Simulation summary

When Cr2Br7Cl (Cm) is calculated with PBE0-1/3, the largest spin moment on one atom is 2.958 μB.
When orthorhombic Al3 Au2 Hf1 Pt1 Zr2 (Amm2) is calculated with DFT-r2SCAN, the elastic constant (C11) is 239 GPa, the elastic constant (C12) is 121 GPa, the elastic constant (C13) is 121 GPa, the elastic constant (C22) is 238 GPa, the elastic constant (C23) is 102 GPa and the elastic constant (C33) is 235 GPa.
We ran DFT-r2SCAN on Au6ZnGe (I4/mmm) and found that its mean Bader charge (Au) is -0.20 e, its mean Bader charge (Zn) is 0.69 e and its mean Bader charge (Ge) is 0.52 e.
We ran DFT-r2SCAN on trigonal Cs2 H6 Na1 V1 (P-3m1) and found that its mean Bader charge (Cs) is 0.81 e, its mean Bader charge (Na) is 0.82 e, its mean Bader charge (V) is 1.44 e and its mean Bader charge (H) is -0.65 e.
We ran DFT-r2SCAN on O as an interstitial at the interface of TiSi(001) on Si(111) (1.95×10¹⁴ per cm²) (remark: the contact is strongly strained; an idealized interface; this method failed its lab check) and found that its segregation energy (from the interior of Si) is -0.09 eV, its segregation energy (from the interior of TiSi) is -0.67 eV and its partition energy (inside TiSi less inside Si) is 0.59 eV.
When tetragonal Al1 Cr1 O6 Y2 (P4/mmm) is calculated with DFT-HSE06 (remark: not the ground state), the theoretical band gap is 2.8 eV.
When the H interstitial in orthorhombic Ca1 S4 Sc2 (Pnma) is calculated with DFT-HSE06, the transition level above valence band (+1/-1) is 1.86 eV and the transition level below conduction band (+1/-1) is 0.40 eV.
When monoclinic F10 Ni3 Sr2 (C2/m) is calculated with r2SCAN+U, the shear modulus is 30.9 GPa, the Young's modulus is 82.8 GPa, the Poisson ratio is 0.34, the density is 4.85 g/cm³, the hydrostatic bulk modulus is 84.2 GPa and the universal anisotropy index is 0.47.